In₄GaP₄Sb (#44), 4.5 GPa | PET-MAD-S 1.6 (machine-learned potential) | minimum optical phonon frequency ω_min at the Γ point (imaginary modes negative): 30.05 1/cm
Pt-Ag compound PtAg₅ (#189) | EAM (force field) | minimum optical phonon frequency ω_min at the Γ point (imaginary modes negative): 66.50 1/cm
calcium iridium oxide (CaIr₂O₆) (#162) | DFT-r2SCAN (remark: doubtful) | minimum optical phonon frequency ω_min at the Γ point (imaginary modes negative): -224.5 1/cm
HP-bismuth sesquioxide, under biaxial strain of +1.6% in the (0001) plane, other dimensions fixed | DFT-PBEsol | minimum optical phonon frequency ω_min at the Γ point (imaginary modes negative): 37.01 1/cm | average high-frequency dielectric constant: 7.426 | isotropically averaged refractive index n(λ → ∞): 2.725 | birefringence Δn (n_e − n_o): 0.035; vs measured: unstrained Bi2O3 (monoclinic, P21/c): refractive index = 2.45 (at 589 nm, only one index listed)
Ir-Cd compound Ir₂Cd₃ (#164), in the Ir₂In₃ lattice | PET-OMat-S (machine-learned potential) | minimum optical phonon frequency ω_min at the Γ point (imaginary modes negative): 67.41 1/cm
BaCoAsO6 (P312) | MACE-MPA-0+D3(BJ) (machine-learned potential) | minimum optical phonon frequency ω_min at the Γ point (imaginary modes negative): 91.68 1/cm
2H-tungsten(IV) selenide, +0.75% (0001) biaxial strain | rev-vdW-DF2 | minimum optical phonon frequency ω_min at the Γ point (imaginary modes negative): 22.20 1/cm
potassium lithium palladium fluoride (KLiPdF₆) (#149), in the RbLiPdF₆ lattice | DFT-r2SCAN | minimum optical phonon frequency ω_min at the Γ point (imaginary modes negative): 77.97 1/cm | average high-frequency dielectric constant: 2.159 | isotropically averaged refractive index n(λ → ∞): 1.469 | birefringence Δn (n_e − n_o): -0.072
Ba₂Sc₂P₂N (#139) | DFT-PBEsol | minimum optical phonon frequency ω_min at the Γ point (imaginary modes negative): 69.57 1/cm
La2PbSnO6 (R-3) | DFT-PBEsol | minimum optical phonon frequency ω_min at the Γ point (imaginary modes negative): 78.09 1/cm | average high-frequency dielectric constant: 5.239 | average lattice thermal conductivity at 300 K: 2.151 W m-1 K-1 | lattice thermal conductivity κ_⊥ (normal to c) at 300 K: 2.260 W m-1 K-1 | κ_l,avg (300 K, no isotope scattering): 2.151 W m-1 K-1 | isotropically averaged refractive index n(λ → ∞): 2.289
Ba2LaAgF8 (I4/mmm) | DFT-PBEsol | minimum optical phonon frequency ω_min at the Γ point (imaginary modes negative): 14.53 1/cm | average high-frequency dielectric constant: 2.597 | isotropically averaged refractive index n(λ → ∞): 1.611 | birefringence Δn (n_e − n_o): -0.002
TeSe₂ (#12), under uniaxial strain of +2% in the [001] direction, other dimensions fixed | optPBE-vdW | minimum optical phonon frequency ω_min at the Γ point (imaginary modes negative): -70.36 1/cm
Ba-Ca-Au compound Ba₂CaAu (#123) | PET-MAD-S 1.6 (machine-learned potential) | minimum optical phonon frequency ω_min at the Γ point (imaginary modes negative): 48.45 1/cm
Sc2InTe (R-3m) | HSEsol | minimum optical phonon frequency ω_min at the Γ point (imaginary modes negative): 105.5 1/cm
Ge₅SnS₅Te (#156), -2.4% (0001) biaxial strain | rVV10 | minimum optical phonon frequency ω_min at the Γ point (imaginary modes negative): 20.49 1/cm
BeCd2ZnTe4 (R3m), +3% biaxial strain in the (0001) plane | DFT-PBEsol | minimum optical phonon frequency ω_min at the Γ point (imaginary modes negative): 26.86 1/cm
Ta-Mo-Au-Pt compound TaMoAuPt (#47), in the TaMoRhPt lattice | DFT-r2SCAN | minimum optical phonon frequency ω_min at the Γ point (imaginary modes negative): 99.89 1/cm
Lu5In (P4/mmm), on the lattice of Y5In | DFT-r2SCAN | minimum optical phonon frequency ω_min at the Γ point (imaginary modes negative): 42.58 1/cm
TaVPd2Si4 (P4/mmm) | DFT-HSE06 | minimum optical phonon frequency ω_min at the Γ point (imaginary modes negative): -45.58 1/cm
tellurium (#152), under uniaxial strain of +1% in the [0001] direction | PET-OMat-S (machine-learned potential) | minimum optical phonon frequency ω_min at the Γ point (imaginary modes negative): 77.19 1/cm
In-Zr-Ag compound InZrAg (#194) | DFT-PBEsol | minimum optical phonon frequency ω_min at the Γ point (imaginary modes negative): 60.44 1/cm | phonon-limited in-plane resistivity ρ_ab at 300 K: 94.46 micro-ohm cm | c-axis electron-phonon resistivity at 300 K: 14.66 micro-ohm cm | dimensionless electron–phonon coupling λ_el-ph: 0.545 | electron mean free path at 300 K: 3.578 nm
half-Heusler HfIrAs | PET-OMat-S (machine-learned potential) | minimum optical phonon frequency ω_min at the Γ point (imaginary modes negative): 162.6 1/cm
SrLiBi (P63/mmc) | DFT-r2SCAN | minimum optical phonon frequency ω_min at the Γ point (imaginary modes negative): 59.67 1/cm
EuMnCoP2 (I-4m2) | DFT-r2SCAN (remark: doubtful: it relaxed to a cell whose proportions differ from the given one's by over 8%) | minimum optical phonon frequency ω_min at the Γ point (imaginary modes negative): 89.49 1/cm